Calculated properties

MgZnO$_2$ (space group P3m1) by PBE+D3(BJ) => cell volume V 48.66 Å³, number of formula units Z 1
TaWAl6 (space group Cmmm) by PET-OMAD-S (machine-learned potential) => unit cell volume 242.3 Å³, number of formula units Z 2, volume per atom 15.15 Å³
P-Cu$_2$WS$_4$ by PET-OMAD-S+D3(BJ) (machine-learned potential) => volume of the conventional unit cell 136.7 Å³, number of atoms in the cell 7, volume per atom 19.53 Å³
SrPbTiSnS$_6$ (space group F-43m) by DFT-PBE => cell volume (Z = 4) 942.0 Å³
C6H10INO2 (space group P-1) by HSE06+D3(BJ) => unit cell volume (40 atoms) 400.6 Å³
NbWS$_4$ (space group P-6m2) by PBE+D3(BJ) => cell volume V 108.0 Å³, number of atoms in the cell 6
Au$_8$Zn$_2$Al (space group C2/m) by DFT-HSE06 => unit cell volume (22 atoms) 367.6 Å³
As (space group C2/m) by DFT-r2SCAN => unit cell volume (20 atoms) 505.0 Å³
In$_2$Al$_2$SbAs$_3$ (space group R3m) by DFT-PBEsol => unit cell volume (hexagonal axes, 24 atoms) 651.0 Å³
Ag$_2$B$_3$ (space group P6$_3$/mmc) by DFT-PBE => unit cell volume (Z = 2) 118.4 Å³
Pt by PET-MAD-S 1.6 (machine-learned potential) => unit cell volume (4 atoms) 61.66 Å³
CsTlAg$_2$Br$_4$ (space group I222) by HSEsol => cell volume V 549.9 Å³, number of formula units Z 2, volume per atom 34.37 Å³